Calculated properties

## NaCoN [#63]
r2SCAN results
theoretical VBM–CBM gap: 0.15 eV